DFT results

Co$_2$AlGe (space group No. 123) / r2SCAN / absolute value of the nuclear quadrupole coupling constant of aluminum 3.40 MHz / highest pure quadrupole resonance frequency of aluminum 1.02 MHz / zz component of the Ge electric-field-gradient tensor in its principal axis system -2.73 ×10²¹ V/m² / Ge quadrupolar asymmetry parameter η$_Q$ 0.00 / absolute value of the nuclear quadrupole coupling constant of germanium 12.9 MHz / highest pure quadrupole resonance frequency of germanium 2.15 MHz
La$_2$RuIn$_8$ (space group No. 123) / r2SCAN / absolute value of the nuclear quadrupole coupling constant of ruthenium 15.9 MHz / highest pure quadrupole resonance frequency of ruthenium 4.77 MHz